YSc3Pt4Bi4 (P-43m)
functional: DFT-PBEsol
unit-cell volume (Z = 1): 274.6 Å³
volume per atom: 22.89 Å³

MgAgPdZn (F-43m)
functional: MACE-MPA-0 (machine-learned potential)
unit-cell volume (Z = 4): 258.0 Å³

Ga4Sb3As (P-43m)
functional: DFT (LDA)
unit-cell volume: 209.4 Å³
number of formula units Z: 1

tetragonal Cu$_{2}$PbGeSe$_{4}$ (I$\bar{4}$)
functional: DFT-PBEsol
unit-cell volume: 396.8 Å³
number of atoms in the cell: 16

orthorhombic Be$_{2}$HgSSe$_{2}$ (Cmc2$_{1}$)
functional: DFT-PBEsol
unit-cell volume (Z = 4): 456.2 Å³
volume per atom: 19.01 Å³

quaternary Heusler MnCoNiGa
functional: DFT-r2SCAN
unit-cell volume: 189.0 Å³
number of formula units Z: 4
volume per atom: 11.81 Å³

cubic LaAlO3 (Pm-3m)
functional: LAK
unit-cell volume (Z = 1): 55.44 Å³

hexagonal GaBNAs (P$\bar{6}$m2)
functional: r²SCAN+D3(BJ)
unit-cell volume (Z = 1): 64.21 Å³